Simulation summary

an estimate of Ce³⁺'s light (r2SCAN+U ΔSCF and a learned potential's force constants, scaled to measurement) run on orthorhombic BaSBr (Immm) finished: estimated E_em (Ce³⁺, 5d→4f) = 2.61 eV